Calculated properties

With DFT-HSE06, we obtain for AsHf3Ta (No. 221) a unit cell volume (5 atoms) of 115.4 Å³.
Calculations on NiSeTa4 (No. 129) with r2SCAN+rVV10 yield a conventional cell volume of 206.4 Å³, a number of formula units Z of 2 and a volume per atom of 17.20 Å³.